First-principles data

crystal & space group & case & experiment & method & remark & result \\
\hline
ReTeS & F-43m & - & - & r2SCAN & - & density ρ 8.83 g/cm3; atomisation energy per atom 4.70 eV atom⁻¹ \\
CsPbBr$_{3}$ & P6$_{3}$mc & - & CsPbBr3 (orthorhombic, Pnma): density 4.86 g/cm³ & HSEsol & - & calculated lowest direct bandgap 4.04 eV; density ρ 4.73 g/cm3; decomposition energy ΔE$_{d}$ (compound minus competing phases) 34 meV per atom \\
TiTaGe$_{2}$Si$_{2}$ & F222 & - & - & PBEsol & - & calculated band-gap energy 0.00 eV \\
MgVO2 & P-1 & no spin & - & r2SCAN & - & mean atomic volume 9.0 Å3/atom \\
Ba3Mo2O5I2 & I4/mmm & - & - & r2SCAN & - & maximum on-site magnetic moment 1.31 Bohr magnetons; μ_0M_s 0.00 T; min(E$_{non}$-FM) − E$_{FM}$ -356 meV per magnetic atom \\
tetradymite-type Bi$_{2}$Se$_{2}$Te & - & nanosheet, 1 layer thick & - & PBE+D3(BJ) & - & cleavage energy E$_{cl}$ 0.42 J m-2 \\
NaLi4AuO4 & C2/m & - & - & r2SCAN & - & density ρ 5.10 g/cm3; decomposition energy ΔE$_{d}$ (compound minus competing phases) 15 meV per atom; atomisation energy per atom 3.79 eV atom⁻¹ \\
(0001) Pb$_{2}$(BO$_{3}$)I surface & P321 & - & - & r2SCAN+rVV10 & - & surface semilocal ionization energy 6.55 eV; surface electron affinity (semilocal DFT) 3.25 eV \\
ReMn2 & P63/mmc & - & - & PBE & - & density ρ 13.72 g/cm3; atomisation energy per atom 5.34 eV atom⁻¹; electronic density of states at the Fermi level N(E$_{F}$) 0.57 per eV per atom \\
C & Fd-3m & at 12 GPa & C (diamond, Fd-3m) at ambient pressure: smallest direct gap 7.4 eV (300 K) & r2SCAN & - & calculated smallest valence-to-conduction band gap at the same k-point 5.913 eV \\
Lu(SeO$_{3}$)F & P2$_{1}$/m & - & - & r2SCAN & - & magnetic moment 0.00 μB/atom \\
IrCuAl$_{2}$ & P4/mmm & - & - & r2SCAN & without LO-TO splitting & highest-frequency Γ mode without LO–TO splitting 403 cm^-1 \\